Calculated properties

When tetragonal SnGeS2 [P4/mmm] is calculated with LDA, the unit cell volume is 84.34 Å³, the number of atoms in the cell is 4 and the volume per atom is 21.08 Å³. We ran PBE+D3 on delta-YH2 [Fm-3m] and found that its unit cell volume (12 atoms) is 136.8 Å³ and its volume per atom is 11.40 Å³. We ran EAM (force field) on tetragonal Ni3Pt [I4/mmm] and found that its unit cell volume is 183.4 Å³ and its number of atoms in the cell is 16. We ran PBEsol on monoclinic Al3GaW3Ge2 [C2] and found that its unit cell volume is 267.4 Å³, its number of formula units Z is 2 and its volume per atom is 14.85 Å³. We ran r2SCAN on tetragonal Sn7C [P-4m2] and found that its unit cell volume (Z = 1) is 239.1 Å³. When monoclinic Fe2Bi4O9 [C2] is calculated with r2SCAN+rVV10, the unit cell volume (90 atoms) is 1362 Å³ and the volume per atom is 15.13 Å³. When trigonal PtSeTe [P3m1] is calculated with optB88-vdW, the unit cell volume is 72.03 Å³ and the number of formula units Z is 1. When tetragonal Ti2SiPTe2 [P-4m2] is calculated with r2SCAN+rVV10, the unit cell volume is 121.4 Å³, the number of formula units Z is 1 and the volume per atom is 20.23 Å³. When L12 AgPt3 is calculated with LDA, the unit cell volume is 59.66 Å³, the number of formula units Z is 1 and the volume per atom is 14.92 Å³. When orthorhombic SnZr2BaS6 [Pmc21] is calculated with r2SCAN, the unit cell volume is 495.8 Å³ and the number of atoms in the cell is 20. We ran GFN1-xTB (tight binding) on tetragonal Si2GeSn [P-4m2] and found that its unit cell volume is 99.79 Å³ and its number of atoms in the cell is 4. When cubic Sn3Rh4Nb4Sb [P-43m] is calculated with PBEsol, the unit cell volume is 230.4 Å³ and the number of atoms in the cell is 12. We ran PBEsol on Cs2RuO2Cl4 [I4/mmm] and found that its unit cell volume is 510.0 Å³ and its number of formula units Z is 2. When tetragonal ZnCrHf2 [P4/mmm] is calculated with r2SCAN, the unit cell volume (4 atoms) is 70.44 Å³ and the volume per atom is 17.61 Å³. When cubic PbZrBa2O6 [Fm-3m] is calculated with r2SCAN, the unit cell volume (40 atoms) is 610.4 Å³. We ran SevenNet-l3i5 (machine-learned potential) on rhombohedral SnZnMgGeO6 [R3] and found that its unit cell volume (hexagonal axes) is 329.7 Å³, its number of formula units Z is 3 and its volume per atom is 10.99 Å³. When tetragonal CdPbTe2 [P4/mmm] is calculated with PBEsol, the unit cell volume (8 atoms) is 223.3 Å³. We ran HSE06 on trigonal Ti2NbSi2C5 [P3m1] and found that its unit cell volume (10 atoms) is 121.1 Å³. We ran r2SCAN on orthorhombic TcCa2NaO5 [Immm] and found that its unit cell volume (Z = 2) is 240.3 Å³. When rhombohedral AgCs2F [R-3m] is calculated with r2SCAN, the unit cell volume (hexagonal axes, Z = 3) is 447.8 Å³. We ran r2SCAN on alpha-elemental tin [Fd-3m] and found that its unit cell volume (8 atoms) is 283.3 Å³. We ran MACE-MPA-0 (machine-learned potential) on monoclinic Pb2SiC [Cm] and found that its unit cell volume is 393.9 Å³ and its number of formula units Z is 4. When trigonal NbZr3Si2C2 [P3m1] is calculated with PET-OMat-S (machine-learned potential), the unit cell volume (8 atoms) is 125.4 Å³. When orthorhombic Pb3Ge5 [Pmm2] is calculated with HSE06, the unit cell volume is 234.7 Å³, the number of atoms in the cell is 8 and the volume per atom is 29.34 Å³. We ran vdW-DF3-opt2 on AgScO2 [P63/mmc] and found that its unit cell volume is 110.3 Å³ and its number of atoms in the cell is 8. We ran r2SCAN on orthorhombic Cr6HfGe6 [Amm2] and found that its unit cell volume (Z = 2) is 388.4 Å³. When rock-salt lanthanum mononitride is calculated with PET-MAD-S 1.6 (machine-learned potential), the unit cell volume (Z = 4) is 143.4 Å³. When tetragonal W4Nb3Ta [I4mm] is calculated with MS0, the unit cell volume is 264.5 Å³, the number of atoms in the cell is 16 and the volume per atom is 16.53 Å³. We ran OFR2 on Sc4MoAl3 [I4/mmm] and found that its unit cell volume is 300.6 Å³ and its number of formula units Z is 2. When hexagonal AgBPb [P63/mmc] is calculated with PET-OMAD-S (machine-learned potential), the unit cell volume is 115.1 Å³, the number of formula units Z is 2 and the volume per atom is 19.18 Å³. We ran PBEsol on Rb3K2CuAsP [R3m] and found that its unit cell volume (hexagonal axes, 24 atoms) is 743.0 Å³ and its volume per atom is 30.96 Å³. We ran r2SCAN on triclinic Zn3Au2Cu6 [P-1] and found that its unit cell volume (11 atoms) is 149.3 Å³.